SrCa2SnTe4 (space group P2/m) / HSE06 / computed band gap: 2.26 eV
BiGaO4 (space group Cmmm, #65) / HSE06 / computed band gap: 0.85 eV
Sn3S2I2 (space group C2/m, #12) / r2SCAN+rVV10 / computed band gap: 1.08 eV
IrTa3O9 (space group P6_322, #182) / QSGW / computed band gap: 4.37 eV